| crystal | space group | functional | result |
|---|---|---|---|
| LaMg4Rh | Pmma | r2SCAN meta-GGA | average Bader volume per La atom 28.7 Å^3; average Bader volume per Mg atom 14.7 Å^3; average Bader volume per Rh atom 52.5 Å^3 |
| CaAl2Br8 | #12 | r2SCAN+rVV10 | average Bader volume per Ca atom 13.9 Å^3; average Bader volume per Al atom 5.3 Å^3; average Bader volume per Br atom 41.5 Å^3 |
| SrCaGaGeN | #11 | r2SCAN meta-GGA | average Bader volume per Sr atom 20.1 Å^3; average Bader volume per Ca atom 13.8 Å^3; average Bader volume per Ga atom 19.1 Å^3; average Bader volume per Ge atom 36.7 Å^3; average Bader volume per N atom 19.2 Å^3 |
| TiCuSi2 | I4/mmm | r2SCAN meta-GGA | average Bader volume per Ti atom 10.0 Å^3; average Bader volume per Cu atom 12.2 Å^3; average Bader volume per Si atom 16.3 Å^3 |
| HoRu2Ge2 | I4/mmm | r2SCAN meta-GGA | average Bader volume per Ho atom 16.3 Å^3; average Bader volume per Ru atom 18.9 Å^3; average Bader volume per Ge atom 16.6 Å^3 |
| Mg2ZrIr | F-43m | r2SCAN meta-GGA | average Bader volume per Mg atom 6.1 Å^3; average Bader volume per Zr atom 16.8 Å^3; average Bader volume per Ir atom 42.2 Å^3 |
| Sc2Rh5InGe2 | #127 | r2SCAN meta-GGA | average Bader volume per Sc atom 10.9 Å^3; average Bader volume per Rh atom 19.2 Å^3; average Bader volume per In atom 16.6 Å^3; average Bader volume per Ge atom 13.3 Å^3 |
| K2S3O6 | #62 | r2SCAN meta-GGA | average Bader volume per K atom 20.1 Å^3; average Bader volume per S atom 12.7 Å^3; average Bader volume per O atom 18.4 Å^3 |
| Cs2HgU3S8 | #8 | r2SCAN+rVV10 | average Bader volume per Cs atom 39.6 Å^3; average Bader volume per Hg atom 42.8 Å^3; average Bader volume per U atom 19.1 Å^3; average Bader volume per S atom 33.0 Å^3 |
| Tl2BeSnF6 | #1 | r2SCAN meta-GGA | average Bader volume per Tl atom 29.0 Å^3; average Bader volume per Be atom 1.3 Å^3; average Bader volume per Sn atom 22.5 Å^3; average Bader volume per F atom 15.7 Å^3 |
| MgGe2Te3 | #71 | r2SCAN+rVV10 | average Bader volume per Mg atom 7.0 Å^3; average Bader volume per Ge atom 19.8 Å^3; average Bader volume per Te atom 37.0 Å^3 |
| La2RuIrP2O2 | #115 | r2SCAN meta-GGA | average Bader volume per La atom 19.2 Å^3; average Bader volume per Ru atom 16.7 Å^3; average Bader volume per Ir atom 19.5 Å^3; average Bader volume per P atom 19.0 Å^3; average Bader volume per O atom 13.2 Å^3 |
| Rb3Ag2SnCl9 | #164 | r2SCAN+rVV10 | average Bader volume per Rb atom 29.7 Å^3; average Bader volume per Ag atom 17.7 Å^3; average Bader volume per Sn atom 13.1 Å^3; average Bader volume per Cl atom 31.0 Å^3 |
| ZrNiZn2 | #63 | r2SCAN meta-GGA | average Bader volume per Zr atom 14.9 Å^3; average Bader volume per Ni atom 15.2 Å^3; average Bader volume per Zn atom 15.0 Å^3 |
| sinkankasite (MnAl(HPO4)2(OH)·6H2O) | - | r2SCAN+U+rVV10 | average Bader volume per Mn atom 10.1 Å^3; average Bader volume per Al atom 3.1 Å^3; average Bader volume per H atom 1.7 Å^3; average Bader volume per P atom 2.8 Å^3; average Bader volume per O atom 16.1 Å^3 |
| Ca2Pd4ZnSn3 | #115 | r2SCAN meta-GGA | average Bader volume per Ca atom 15.0 Å^3; average Bader volume per Pd atom 24.1 Å^3; average Bader volume per Zn atom 16.8 Å^3; average Bader volume per Sn atom 23.9 Å^3 |
| Na2SrLaF8 | #119 | r2SCAN meta-GGA | average Bader volume per Na atom 8.5 Å^3; average Bader volume per Sr atom 16.1 Å^3; average Bader volume per La atom 17.8 Å^3; average Bader volume per F atom 16.0 Å^3 |
| Ti6GaC3 | #11 | r2SCAN meta-GGA | average Bader volume per Ti atom 11.0 Å^3; average Bader volume per Ga atom 23.9 Å^3; average Bader volume per C atom 13.9 Å^3 |
| NaGdFeH6 | F-43m | r2SCAN meta-GGA | average Bader volume per Na atom 7.9 Å^3; average Bader volume per Gd atom 16.3 Å^3; average Bader volume per Fe atom 10.8 Å^3; average Bader volume per H atom 7.5 Å^3 |
| Cu2CrSiS4 | I-42m | r2SCAN meta-GGA | average Bader volume per Cu atom 13.6 Å^3; average Bader volume per Cr atom 13.9 Å^3; average Bader volume per Si atom 5.8 Å^3; average Bader volume per S atom 24.7 Å^3 |
| BaCa2MgRh | P4/mmm | r2SCAN meta-GGA | average Bader volume per Ba atom 39.7 Å^3; average Bader volume per Ca atom 19.5 Å^3; average Bader volume per Mg atom 18.8 Å^3; average Bader volume per Rh atom 66.2 Å^3 |
| NbNi4P16 | #15 | r2SCAN meta-GGA | average Bader volume per Nb atom 12.7 Å^3; average Bader volume per Ni atom 10.7 Å^3; average Bader volume per P atom 15.9 Å^3 |
| Y6Ni2Ag | #71 | r2SCAN meta-GGA | average Bader volume per Y atom 21.8 Å^3; average Bader volume per Ni atom 26.9 Å^3; average Bader volume per Ag atom 39.5 Å^3 |
| Zr2PdZn2 | #12 | r2SCAN meta-GGA | average Bader volume per Zr atom 16.4 Å^3; average Bader volume per Pd atom 21.6 Å^3; average Bader volume per Zn atom 17.1 Å^3 |
| RbCd(CO3)F | #188 | r2SCAN meta-GGA | average Bader volume per Rb atom 24.3 Å^3; average Bader volume per Cd atom 15.2 Å^3; average Bader volume per C atom 3.5 Å^3; average Bader volume per O atom 15.0 Å^3; average Bader volume per F atom 16.7 Å^3 |
| FeNi3Al | C2/m | r2SCAN meta-GGA | average Bader volume per Fe atom 11.9 Å^3; average Bader volume per Ni atom 12.9 Å^3; average Bader volume per Al atom 5.7 Å^3 |
| Ca2Pd3PtSb4 | #115 | r2SCAN meta-GGA | average Bader volume per Ca atom 15.2 Å^3; average Bader volume per Pd atom 22.8 Å^3; average Bader volume per Pt atom 25.2 Å^3; average Bader volume per Sb atom 25.6 Å^3 |
| Ca2BiSbO6 | P21/m | r2SCAN meta-GGA | average Bader volume per Ca atom 12.1 Å^3; average Bader volume per Bi atom 17.1 Å^3; average Bader volume per Sb atom 9.6 Å^3; average Bader volume per O atom 14.4 Å^3 |
| RbTiSn2Cl8 | #2 | r2SCAN+U+rVV10 | average Bader volume per Rb atom 28.1 Å^3; average Bader volume per Ti atom 9.5 Å^3; average Bader volume per Sn atom 24.7 Å^3; average Bader volume per Cl atom 30.2 Å^3 |
| BaRhAl4 | #51 | r2SCAN meta-GGA | average Bader volume per Ba atom 28.3 Å^3; average Bader volume per Rh atom 37.5 Å^3; average Bader volume per Al atom 15.9 Å^3 |
| Fr2Li3I5 | #12 | r2SCAN+rVV10 | average Bader volume per Fr atom 44.7 Å^3; average Bader volume per Li atom 4.2 Å^3; average Bader volume per I atom 57.2 Å^3 |
| TlY2AgS4 | #63 | r2SCAN meta-GGA | average Bader volume per Tl atom 28.8 Å^3; average Bader volume per Ag atom 18.8 Å^3; average Bader volume per Y atom 14.8 Å^3; average Bader volume per S atom 29.1 Å^3 |